First-principles data

When the dysprosium 3d core state in monoclinic Dy2O3 (reference: dysprosium, in space group 194) is calculated with r2SCAN meta-GGA, the XPS binding energy shift is -0.85 eV, the initial-state shift is -3.42 eV and the screening contribution to the core-level shift is 2.57 eV.